According to r²SCAN+SOC, Mn2CaSb2 [P-3m1] has an anisotropy constant K of -0.99 MJ/m³ and a magneto-crystalline anisotropy energy E_MCA of -0.40 meV per magnetic atom.